DFT results

formula  space group  expt.  functional  constant-volume heat capacity at 50 K [J/(mol K)]  constant-volume heat capacity at 100 K [J/(mol K)]  constant-volume heat capacity at 200 K [J/(mol K)]  constant-volume heat capacity at 298 K [J/(mol K)]  constant-volume heat capacity at 600 K [J/(mol K)]  constant-volume heat capacity at 1000 K [J/(mol K)]
Sc<sub>3</sub>CuO  Cmcm, no. 63  -  r²SCAN  20.5  61.0  100.0  112.5  121.5  123.5
Ba<sub>2</sub>CaCuCr<sub>2</sub>F<sub>14</sub>  C2/c, no. 15  -  r2SCAN+U  90  214  360  422  476  490
In<sub>3</sub>Te<sub>4</sub>  R-3m, no. 166  -  r2SCAN+rVV10  101.5  148.4  167.3  171.5  173.6  174.3
zinc silicate-V (Zn2SiO4)  Imma, no. 74  Zn2SiO4 (willemite, R-3): heat capacity = 121.3 J/(mol K) (298 K)  r²SCAN  15.4  49.0  98.0  126.0  158.2  168.0
chalcopyrite silver gallium selenide (AgGaSe2)  I-42d, no. 122  -  r2SCAN+rVV10  40.8  70.0  90.0  95.2  98.4  99.2
Sr<sub>8</sub>V<sub>6</sub>O<sub>19</sub>  C2, no. 5  -  r2SCAN+U  112  307  548  663  776  805
Co<sub>4</sub>Ga<sub>3</sub>Al  P4/mmm, no. 123  -  r²SCAN  27.2  97.6  161.6  180.8  194.4  197.6
Sr2CuO2F2  I4/mmm  -  r²SCAN  24.5  76.3  133.7  153.3  168.7  172.2
Zr5C4N  R-3m  -  r²SCAN  16  68  147  189  231  243
BaSn(PO<sub>4</sub>)<sub>2</sub>  P-3, no. 147  -  r²SCAN  42  92  158  199  259  283
CdSnGeAsP  P1, no. 1  -  r²SCAN  45.5  81.0  109.0  117.0  122.5  124.0
L21 Pd<sub>2</sub>HfAl  -  -  r²SCAN  42.4  72.4  90.8  95.6  98.8  99.2